PtIrTe$_{4}$ (P2/m) | r2SCAN+rVV10 | unscreened plasma energy of free electrons: 4.15 eV | least unscreened plasma energy over polarisations: 3.34 eV | lowest plasmon: 19.34 eV | sunlight absorbed by an opaque piece: 45 % | daylight through a 10 nm film: 21 % | width of hyperbolic range: 0.00 eV
CaScO(AsO$_{4}$) (C2/c) | r2SCAN | electrons per atom (filled shells, Sc 3d): 1.2 | band centre from the valence band top (filled shells, Sc 3d): -2.50 eV | electrons per atom (filled shells, As 4s): 0.5 | band centre from the valence band top (filled shells, As 4s): -8.94 eV | electrons per atom (filled shells, As 4p): 1.2 | band centre from the valence band top (filled shells, As 4p): -5.45 eV
In$_{2}$Ga$_{2}$S$_{3}$Se (R3m) | rVV10 | hole mass (harmonic mean over directions): 0.257 m_e | shear modulus (Hill average): 16.27 GPa | Young's modulus (Hill average): 41.73 GPa | elastic constant C11: 76.79 GPa | elastic constant C12: 25.45 GPa
La2InSbO7 (Imma) | r2SCAN | electron Frohlich coupling: 1.74 | electron polaron binding: 107 meV | electron polaron mass: 0.54 m_e | hole Frohlich coupling: 3.17 | hole polaron binding: 201 meV | hole polaron mass: 2.6 m_e
spinel CdRh$_{2}$O$_{4}$ | r2SCAN | electron density of states mass: 1.9 m_e | effective density of conduction states at 300 K: 6.5e+19 per cm³ | distance to the next conduction band: 0.00 eV | hole mass: 3.4 m_e | hole density of states mass: 10 m_e | effective density of valence states at 300 K: 8.5e+20 per cm³
α-gallium(III) nitride, vacancy–magnesium defect pair (V$_{Ga}$–Mg$_{Ga}$) | HSE06 (remark: Mg_Ga–v_Ga(+2) can rearrange into a lower defect; the host may rearrange around Mg_Ga–v_Ga(+2); Mg_Ga–v_Ga can rearrange into a lower defect) | binding energy (positive if they attract) (Mg_Ga(0) + v_Ga(+1) + h⁺ → Mg_Ga–v_Ga(+2)): 1.93 eV
Mn$_{2}$GeS$_{4}$ (Pnma) | r2SCAN | shear modulus: 29.8 GPa | Young's modulus: 76.6 GPa | Poisson ratio: 0.29 | density: 3.64 g/cm³ | hydrostatic bulk modulus: 58.9 GPa | universal anisotropy index: 0.28 [measured: density = 3.56 g/cm³ (orthorhombic, experimental)]
KLiTe (P-6m2), in the KLiSe lattice | BLYP | calculated smallest direct gap: 2.415 eV
SrMg5Al2 (Immm), (121) surface | r2SCAN | surface energy: 0.8 J/m²
CaAg2Sn3 (Immm) | r2SCAN | plasma frequency: 4.55 eV | rms Fermi velocity: 7.08 ×10⁵ m/s | resistivity times mean free path: 18.7 ×10⁻¹⁶ Ω m² | lowest plasma frequency: 3.41 eV | highest plasma frequency: 5.06 eV | resistivity times mean free path along best axis: 15.8 ×10⁻¹⁶ Ω m²
ScAlTeO$_{6}$ (P-31c), magnesium replacing aluminum | r2SCAN with HSE06 band edges (remark: further charges may be stable) | unpaired electrons (charge 0): 1 | unpaired electrons (charge -1): 0.00
Zr$_{2}$N$_{2}$Se (P6$_{3}$/mmc), P = 8 GPa | HSE06 | calculated smallest direct gap: 2.526 eV
NaCmTe$_{2}$ (R-3m) | r2SCAN+rVV10 | distance to the next valence band of its spin: 0.00 eV
Li$_{2}$NpO$_{4}$ (Pnma) | r2SCAN+U | mean Bader basin volume (Li): 3.1 Å³ | mean Bader basin volume (Np): 14.1 Å³ | mean Bader basin volume (O): 14.9 Å³
AuBi (Fm-3m) | r2SCAN+rVV10 | calculated band gap: 0.0 eV
lanthanum hafnium oxide (Cmc2$_{1}$) | r2SCAN | bulk modulus: 116 GPa
RbBrCl$_{3}$ (P1) | r2SCAN + spin-orbit coupling | valence spin splitting: 4 meV | conduction spin splitting: 13 meV | conduction spin splitting coefficient α: 0.08 eV Å
C11H19NO5 (P21) | r2SCAN+rVV10 | formation energy: -0.4 eV per atom
Ti$_{4}$AlC$_{2}$Se (P-6m2) | r2SCAN | reflectance (450 nm): 43 % | reflectance (550 nm): 45 % | reflectance (633 nm): 47 % | reflectance (650 nm): 47 %
orthorhombic magnesium tin nitride (320) surface | r2SCAN (remark: may be polar) | surface energy: 1.9 J/m²
YMg$_{5}$In$_{6}$ (Immm) | r2SCAN | shear modulus: 22.2 GPa | Young's modulus: 58.0 GPa | Poisson ratio: 0.31 | density: 5.35 g/cm³ | hydrostatic bulk modulus: 50.3 GPa | universal anisotropy index: 0.27
lanthanum chromium borate (R32) | r2SCAN+U | bulk modulus: 185 GPa
NiZn$_{2}$Ga (P6$_{3}$/mmc) | r2SCAN | interband ε2 (0.5 eV): 20 | interband ε2 (0.75 eV): 8.4 | interband ε2 (1 eV): 8.4 | interband ε2 (1.25 eV): 11 | interband ε2 (1.5 eV): 13 | interband ε2 (2 eV): 21
Cu$_{3}$TiS$_{4}$ (I-42m) | HSE06 | calculated gap of one spin: 2.02 eV
Ca$_{2}$PdAuAs$_{2}$ (P-6m2) | r2SCAN | electrons per atom (filled shells, As 4p): 4.4 | band centre from the Fermi level (filled shells, As 4p): -2.71 eV
Au$_{3}$NbTe$_{4}$ (P-43m), barium replacing gold | r2SCAN+rVV10 with HSE06 band edges (remark: further charges may be stable) | unpaired electrons (charge +1): 0.00 | unpaired electrons (charge 0): 1
ZnO (P63mc), interstitial O, in the growth that favours it most | r2SCAN with HSE06 band edges | formation energy with Fermi level in mid gap: 3.14 eV
RbEuI$_{3}$ (Cmcm), 300 K | r2SCAN+rVV10 | frequency below which heat is carried in 100 nm grains (50%): 31 cm-1 | frequency below which heat is carried in 100 nm grains (90%): 100 cm-1
Mn$_{7}$C$_{3}$ (Pnma) | r2SCAN | net magnetic moment: 0.0 μB per atom
ordered TaSe$_{0.25}$S$_{2.75}$ (Pm), biaxial ε$_{∥}$ = -2%, (010) plane | rev-vdW-DF2 | energy relative to the unstrained cell: 6.905 meV/atom | mean in-plane stress, positive in tension: -3.019 GPa
RaTiF$_{6}$ (R-3m) | r2SCAN | volume: 15 Å³ per atom
Au$_{5}$In$_{2}$Sb$_{2}$ (P-3m1) | PET-OMat-S (machine-learned potential) (remark: doubtful: it relaxed to a cell whose proportions differ from the given one's by over 8%) | formation energy: -0.1 eV per atom